DFT results

| Crystal | Symmetry | Theory | Volume of the unit cell (hexagonal axes, Z = 3) [Å³] | Volume per atom [Å³] |
|---|---|---|---|---|
| Sc2LaSbO6 | R32, #155 | SevenNet-0 (machine-learned potential) | 404.4 | 13.48 |